{"compound": "monoclinic lithium chromium vanadium oxide Li3CrV2O6", "space_group": "C2/m", "method": "r2SCAN+U", "volume of the unit cell (24 atoms) [Å³]": 213.1}
{"compound": "NbTiGe", "space_group": "I4/mmm", "method": "r²SCAN", "volume of the unit cell (12 atoms) [Å³]": 196.4}
{"compound": "Sc2Zr3Ge4", "space_group": "P21/c", "method": "r²SCAN", "volume of the unit cell (18 atoms) [Å³]": 354.6}
{"compound": "hexagonal intermetallic Ti2Fe3Ni", "space_group": "P6_3/mmc", "method": "r²SCAN", "volume of the unit cell [Å³]": 156.5, "number of atoms in the cell": 12, "volume per atom [Å³]": 13.04}
{"compound": "Gd2O2Se", "space_group": "P63/mmc", "method": "r²SCAN", "volume of the unit cell [Å³]": 180.9, "number of formula units Z": 2, "volume per atom [Å³]": 18.09}
{"compound": "trigonal cadmium mercury sulfide CdHg2S3", "space_group": "P3m1", "method": "Stillinger-Weber (force field)", "volume of the unit cell [Å³]": 150.2, "number of atoms in the cell": 6}
{"compound": "WTa5Al2", "space_group": "P-4m2", "method": "GGA-PBEsol", "volume of the unit cell (Z = 1) [Å³]": 133.7}
{"compound": "SnTaVS6", "space_group": "P312", "method": "rev-vdW-DF2", "volume of the unit cell [Å³]": 183.8, "number of atoms in the cell": 9}
{"compound": "HfTiVN3", "space_group": "I4mm", "method": "MACE-MPA-0 (machine-learned potential)", "volume of the unit cell [Å³]": 122.9, "number of formula units Z": 2}
{"compound": "monoclinic lithium niobium oxide Li5NbO4", "space_group": "C2/c", "method": "r²SCAN", "volume of the unit cell (80 atoms) [Å³]": 687.2}
{"compound": "orthorhombic strontium iron oxide Sr3Fe2O5", "space_group": "Cmmm", "method": "GGA-PBEsol", "volume of the unit cell (20 atoms) [Å³]": 269.9}
{"compound": "tetragonal intermetallic SrCa2LaIr", "space_group": "P4/mmm", "method": "GGA-PBEsol", "volume of the unit cell [Å³]": 177.7, "number of atoms in the cell": 5}